Crystal & Space group & Functional & Result \\
\hline
SrCuO$_6$I & P-31m, no. 162 & DFT-r2SCAN & conventional cell volume (18 atoms) 256.7 Å³ \\
strontium tin fluoride (SrSnF$_6$) & R-3m, no. 166 & DFT-PBEsol & unit cell volume (hexagonal axes) 330.1 Å³; number of formula units Z 3; volume per atom 13.75 Å³ \\
zirconium titanium antimonide (ZrTiSb) & P4/nmm, no. 129 & HSE12s & volume of the unit cell 121.6 Å³; number of atoms in the cell 6; volume per atom 20.26 Å³ \\
Bi2Te3 & C2 & r²SCAN+rVV10 & unit cell volume 360.0 Å³; number of formula units Z 2 \\
intermetallic Sc$_2$TiRh$_3$ & P4/mmm, no. 123 & DFT-PBEsol & volume of the conventional unit cell (Z = 1) 93.66 Å³ \\
ThOs2Ge2 & I4/mmm & DFT-r2SCAN & volume of the unit cell (Z = 2) 183.9 Å³ \\
calcium hafnium nitride (CaHf$_2$N$_3$) & C2/m, no. 12 & DFT-r2SCAN & cell volume 295.9 Å³; number of formula units Z 4 \\
HfTi$_2$CN & Imm2, no. 44 & PET-OMat-S (machine-learned potential) & unit cell volume (10 atoms) 128.6 Å³ \\
BaRuPF & P4/nmm, no. 129 & DFT-r2SCAN & unit cell volume (8 atoms) 156.0 Å³ \\
potassium gold arsenide (K$_5$AuAs$_2$) & R-3m, no. 166 & MACE-MPA-0 (machine-learned potential) & volume of the unit cell (hexagonal axes) 773.9 Å³; number of formula units Z 3; volume per atom 32.24 Å³ \\
Ga$_2$Si$_4$O$_{11}$ & P-1, no. 2 & r²SCAN+D3(BJ) & cell volume (Z = 1) 227.6 Å³; volume per atom 13.39 Å³ \\
TaMoS$_3$Te & P3m1, no. 156 & PBE+D3(BJ) & unit cell volume (Z = 1) 114.3 Å³; volume per atom 19.06 Å³ \\
cesium lithium mercury selenide (CsLiHgSe$_2$) & I-4m2, no. 119 & DFT-PBEsol & cell volume V 275.8 Å³; number of formula units Z 2 \\
TiTe3 & P21/m & HSE06+D3(BJ) & unit cell volume (Z = 2) 197.5 Å³; volume per atom 24.68 Å³ \\
D019 WCo$_3$ & P6$_3$/mmc, no. 194 & DFT-PBEsol & volume of the conventional unit cell 89.18 Å³; number of atoms in the cell 8 \\
Fr6H2Br3F & Cm & DFT-r2SCAN & unit cell volume (Z = 2) 1006 Å³; volume per atom 41.92 Å³ \\
tetragonal silver indium selenide & - & DFT-HSE06 & cell volume 452.5 Å³; number of atoms in the cell 16 \\
HfSi & F-43m & DFT-PBEsol & unit cell volume (8 atoms) 215.1 Å³; volume per atom 26.89 Å³ \\
manganese palladium fluoride (MnPdF$_4$) & R-3, no. 148 & r²SCAN+U & volume of the unit cell (hexagonal axes) 886.3 Å³; number of atoms in the cell 72 \\
B6N5As & Amm2 & PBE+D3(BJ) & volume of the unit cell 241.6 Å³; number of formula units Z 2 \\
rubidium indium tin fluoride (RbInSnF$_6$) & P312, no. 149 & DFT-r2SCAN & volume of the unit cell 182.7 Å³; number of atoms in the cell 9 \\
calcium copper antimonide (CaCu$_4$Sb$_2$) & P4$_2$/mnm, no. 136 & DFT-PBEsol & cell volume V 245.0 Å³; number of atoms in the cell 14; volume per atom 17.50 Å³ \\
ilmenite-type magnesium metagermanate & R-3, no. 148 & PET-OMat-S (machine-learned potential) & conventional cell volume (hexagonal axes, Z = 6) 303.0 Å³; volume per atom 10.10 Å³ \\
TiGe$_2$O$_6$ & P4$_2$/mnm, no. 136 & DFT-r2SCAN & volume of the unit cell (18 atoms) 175.1 Å³ \\